Simulation summary

Formula, Space group, Method, CIE L*, CIE a*, b* value, Chroma (C*ab)
Fe6GaGe, P4/mmm, r²SCAN, 85, -1, 11, 11
Y2IrPd, "P4/mmm, no. 123", r²SCAN, 75, 3, 15, 15
Zn2InGa6, "P4/mmm, no. 123", r²SCAN, 96, 0.00, 0.00, 0.00
LaZnAl3, "I4mm, no. 107", r²SCAN, 81, 0.00, -1, 1
MgPd2Sb, "P4/mmm, no. 123", r²SCAN, 76, 7, 6, 9
La2Pd4CuSb3, "P-4m2, no. 115", r²SCAN, 74, -4, 6, 7
ScMg2Ni, "I4/mmm, no. 139", r²SCAN, 77, 0.00, 1, 1
TlMnSeF2, P4/mmm, r²SCAN, 68, -4, -14, 15
ZrCo4Au, F-43m, r²SCAN, 79, 2, 1, 2
Pt7SnSb2, I4/mmm, r²SCAN, 81, 1, 4, 4
SrLaAuSi3, Fmmm, r²SCAN, 73, -5, 1, 5
ScMg3Pd2, "Pmc2_1, no. 26", r²SCAN, 85, 0.00, 6, 6
CaZn2In, "Fm-3m, no. 225", r²SCAN, 89, -1, 11, 11
Zr2Ni12P7, "P-6, no. 174", r²SCAN, 73, 1, 4, 4
Ag3SnSb, P21/m, r²SCAN, 88, 0.00, 4, 4
Sc2Pd8Si, "Immm, no. 71", r²SCAN, 77, 1, -1, 2
V3Mn2Al, P4mm, r²SCAN, 77, 0.00, -2, 2
MoMnCo4, "F-43m, no. 216", r²SCAN, 81, 1, 0.00, 1
Ag2As3Se6, "C2/m, no. 12", r²SCAN, 79, -1, -6, 6
PuPt2, Fd-3m, r²SCAN, 79, 0.00, -1, 1
Sr2Cu3Ge, "Fmmm, no. 69", r²SCAN, 83, -1, 8, 8
MoPd3Pt3, P63/m, r²SCAN, 86, 1, 3, 3
MgHfIr2, "P4/mmm, no. 123", r²SCAN, 79, -3, 6, 7
LaNi2Ga, "R-3m, no. 166", r²SCAN, 79, 2, 3, 3
Sr2Cu4AgGe3, "P-4m2, no. 115", r²SCAN, 79, 1, 7, 7
La2MgRh4As3, "P-4m2, no. 115", r²SCAN, 74, 1, -3, 3
YZrRh2, "P4/mmm, no. 123", r²SCAN, 71, 5, 5, 7
NaCeIrH6, "F-43m, no. 216", r²SCAN, 46, 12, 15, 19
Hf2Mo2C3, "C2/m, no. 12", r²SCAN, 76, -3, 2, 4
Mg8Cu2Ag, "C2/m, no. 12", r²SCAN, 93, -1, 0.00, 1
SrMg2, "Imma, no. 74", r²SCAN, 90, 1, 5, 5
FeCoAlSi, "F-43m, no. 216", r²SCAN, 75, -1, 5, 6